Calculated properties

According to MACE-MPA-0 (machine-learned potential), YLaAl2O6 (space group R3) has a conventional cell volume (hexagonal axes) of 361.2 Å³ and a number of formula units Z of 3.
At the MACE-MPA-0 (machine-learned potential) level, Mg4ZnSe5 (space group C2/m) shows a unit-cell volume of 410.7 Å³ and a number of formula units Z of 2.
At the hybrid DFT (HSE06) level, SrPtCuZn (space group R3m) shows a volume of the conventional unit cell (hexagonal axes) of 263.3 Å³ and a number of formula units Z of 3.
At the hybrid DFT (HSE06) level, Pd4Zn2GaSn (space group P4/mmm) shows a unit cell volume (Z = 1) of 121.4 Å³.
At the DFT (PBEsol) level, KLaZrNbO6 (space group F-43m) shows a cell volume (40 atoms) of 536.0 Å³.
At the DFT (r2SCAN) level, ordered Sr0.5Ca0.5BiO3 (space group R3) (remark: doubtful: this method may have relaxed the cell to another structure than the given one) shows a volume of the conventional unit cell (hexagonal axes, 30 atoms) of 464.3 Å³.
At the DFT (r2SCAN) level, LaPdCuSn2 (space group P4/nmm) shows a volume of the conventional unit cell of 221.5 Å³, a number of atoms in the cell of 10 and a volume per atom of 22.15 Å³.
At the r2SCAN+rVV10 level, NiSn15Te16 (space group R3m) shows a unit cell volume (hexagonal axes) of 2990 Å³ and a number of formula units Z of 3.
At the r2SCAN+rVV10 level, FeF2·2H2O (space group C2/m) shows a cell volume of 151.7 Å³ and a number of formula units Z of 2.
According to DFT (r2SCAN), BeWN2 (space group P6_3mc) has a unit-cell volume (Z = 2) of 70.88 Å³.
At the DFT (PBEsol) level, HfVCSi (space group R3m) shows a conventional cell volume (hexagonal axes, Z = 3) of 159.3 Å³.
At the DFT (PBEsol) level, rubidium oxide (Rb2O) (space group P-3m1) shows a unit cell volume (Z = 1) of 99.54 Å³ and a volume per atom of 33.18 Å³.